First-principles data

CuVS3 (copper vanadium sulfide) (space group Pnma) by r2SCAN meta-GGA -> bulk modulus B0 50 GPa
AgAuZn6 intermetallic (space group R-3) by r2SCAN meta-GGA -> bulk modulus B0 101 GPa
BaGd2ZnO5 (barium gadolinium zinc oxide) (space group Pnma) by r2SCAN meta-GGA -> bulk modulus B0 133 GPa
Ca5SeS3Te (space group Cm) by PET-MAD-S 1.6 (machine-learned potential) -> bulk modulus B0 52 GPa
RbTi2(PO4)3 (space group R-3c) by PET-OMat, Reuss's bound at 300 K, on a structure that the potential relaxed and DFT didn't -> bulk modulus B0 112 GPa; vs measured: bulk modulus 104 GPa (R-3c, single crystal, high-pressure single-crystal XRD)
YFeRu intermetallic (space group Imma) by r2SCAN meta-GGA -> bulk modulus B0 130 GPa
V5Si3 (vanadium silicide) (space group I4/mcm) by r2SCAN meta-GGA -> bulk modulus B0 203 GPa
Li2ZnCl2Br2 (space group Cmmm) by DFT (PBEsol) -> bulk modulus B0 27 GPa